First-principles data

| Formula | Symmetry | Method | Result |
|---|---|---|---|
| Sr$_{2}$GaAsSe$_{5}$ | Cmc2$_{1}$ | r2SCAN+rVV10 shifted to the HSE06 gap | refractive index at long wavelengths 2.89; electronic permittivity 8.34; refractive index at 589 nm 3.37; birefringence at long wavelengths 0.357; birefringence at 589 nm 0.667; onset of direct absorption at 1 per μm 2.28 eV |
| Sr$_{2}$AuSi$_{2}$ | C2/m | r2SCAN | unscreened plasma energy of free electrons 2.48 eV; least unscreened plasma energy over polarisations 1.52 eV; lowest plasmon 12.50 eV; sunlight absorbed by an opaque piece 57 %; daylight through a 10 nm film 33 %; width of hyperbolic range 0.08 eV |